When La8Si3Te4S (space group R-3m) is calculated with r²SCAN+rVV10, the elastic stiffness constant C11 is 105 GPa, the elastic stiffness constant C12 is 31.4 GPa, the elastic stiffness constant C13 is 45.9 GPa, the elastic stiffness constant C33 is 93.7 GPa, the elastic stiffness constant C44 is 50.4 GPa and the elastic stiffness constant C14 is -20.2 GPa.

We ran r²SCAN on VCoNiZn (space group P4mm) and found that its lightness in the CIE L*a*b* color space is 78, its redness (a*) is 1, its CIE b* is -1 and its chroma C* is 1.

When Ti2MoNi9 (space group P4/mmm) is calculated with r²SCAN, the D(EF) is 0.64 per eV per atom.

We ran GGA-PBEsol on a neutral N vacancy in YHf6N9 (space group R-3) and found that its total magnetic moment difference (cell with one vacancy minus perfect cell) is 0.00 μ_B.

We ran r²SCAN on TaMoRe2 (space group Fm-3m) and found that its median-to-maximum ratio of the plasma frequencies along the three principal axes is 1, its solar absorptance of a flat surface is 35 %, its visible light transmittance of a film 10 nm thick is 24 %, its localised surface plasmon Q factor (−ε1/ε2) for 633 nm light is 0.27, its reflectance (633 nm) is 56 % and its difference in reflectivity between polarization directions at a wavelength of 633 nm is 0 points.

We ran r²SCAN with HSE06 band edges on a Ti3Au/InAs (110) stack (remark: this method failed its lab check) and found that its Ec − EF at the interface is -0.37 eV and its EF − Ev at the interface is 0.62 eV.

We ran HLE16 on HfZr2S3Se3 (space group Cm) (-0.8% (001) biaxial strain) (remark: doubtful) and found that its average electron effective mass is 0.73 m_e.

We ran PET-MAD-S 1.6 (machine-learned potential) on BaCuGe (space group P63/mmc) and found that its volume per atom is 26 Å3/atom.

When HIrS2 (space group Pmn21) is calculated with TASK (remark: doubtful), the average electron effective mass is 0.23 m_e.

When hydrogen in an interstitial position in cubic Y2O3 is calculated with HSE, the M_tot (q = +1) is 0 μ_B and the M_tot (q = -1) is 0 μ_B.

We ran SCAN on Cr2Co (space group Fd-3m) and found that its D(E) averaged from about 0.4 eV below to about 0.4 eV above EF is 1.002 states/eV per atom.

We ran r²SCAN with spin–orbit coupling on BiCrO3 (space group P21/c) and found that its anisotropy constant K is 0.27 MJ/m³ and its magnetocrystalline energy is 0.10 meV per magnetic atom.

We ran GFN1-xTB (tight binding) on TiPt2S2Se4 (space group P3m1) (P = 1 GPa) (remark: doubtful: it relaxed to a cell whose proportions differ from the given one's by over 8%) and found that its volume per atom is 18 Å3/atom.

When RbAcZnTe3 (space group P21/m) is calculated with r²SCAN+rVV10, the VBM-referenced center of mass of the occupied Ac 5f partial DOS is -2.02 eV, the 5s orbital population per Te atom (occupied states) is 1.8, the VBM-referenced center of mass of the occupied Te 5s partial DOS is -9.96 eV, the 5p orbital population per Te atom (occupied states) is 4.8 and the VBM-referenced center of mass of the occupied Te 5p partial DOS is -1.36 eV.

When Ba2CoNbO6 (space group I4/mmm) is calculated with r²SCAN+U shifted to the HSE06 gap, the index of refraction at 589 nm for light polarized perpendicular to the c-axis is 2.36 and the refractive index nc at 589 nm is 2.65.

When La2IrPd3Sn4 (space group P-4m2) is calculated with r²SCAN, the La 5d PDOS at EF (states/eV/La atom) is 0.79, the La 4f PDOS at EF (states/eV/La atom) is 0.091, the Ir 5d PDOS at EF (states/eV/Ir atom) is 0.80, the Pd 4d PDOS at EF (states/eV/Pd atom) is 0.24, the Sn 5s PDOS at EF (states/eV/Sn atom) is 0.045 and the Sn 5p PDOS at EF (states/eV/Sn atom) is 0.39.

When Gd2US5 (space group Pnma) is calculated with r²SCAN, the energy above the convex hull is 0.0 meV/atom, the cohesive energy Ec is 5.69 eV/atom, the ρ is 6.74 g/cm^3 and the formation energy with SOC is -2.160 eV/atom.

When ZnBe3Se4 (space group P-43m) is calculated with r²SCAN, the 3d orbital population per Zn atom (occupied states) is 10, the VBM-referenced center of mass of the occupied Zn 3d partial DOS is -6.35 eV, the 4p orbital population per Se atom (occupied states) is 4.6 and the VBM-referenced center of mass of the occupied Se 4p partial DOS is -2.72 eV.

We ran r²SCAN on Cu2Si2AsP3 (space group C2) and found that its volume per atom is 18 Å3/atom.

When LiMnPO4 (space group Pnma) is calculated with r²SCAN+D3 (remark: D3 may have made this false), the E_form is -2.5 eV/atom.

We ran r²SCAN on TbNi4B (space group P6/mmm) and found that its maximum ρλ over the transport axes is 26.6 ×10⁻¹⁶ Ω m².

When Ti2Ni2Rh (space group P4/mbm) is calculated with r²SCAN, the reflection dip wavelength λ_dip is 650 nm and the R at the reflectance dip is 51 %.

When electrons in YRh3Si2 (space group P6/mmm) is calculated with r²SCAN with spin–orbit coupling (remark: The undoped crystal's own electrons and holes change the coefficient by 10 μV/K or more up to 10²¹ per cm³ at 300 K, up to 10²¹ at 600 K and up to 10²¹ at 900 K, and the second set's often at heavier doping and lower temperature too. Those values hang on the overlap, and on giving electrons and holes the same relaxation time. HSE06 gives these bands no gap), the thermoelectric power at 600 K and a carrier density of 1e+18 cm⁻³ is -6 uV/K, the thermoelectric power at 600 K and a carrier density of 1e+19 cm⁻³ is -6 uV/K, the thermoelectric power at 600 K and a carrier density of 1e+20 cm⁻³ is -6 uV/K and the thermoelectric power at 600 K and a carrier density of 1e+21 cm⁻³ is -8 uV/K.

We ran HSE on CaPdO3 (space group R-3) and found that its calculated smallest valence-to-conduction band separation at the same k-point is 3.07 eV and its calculated band gap in the presence of spin-orbit coupling is 3.04 eV.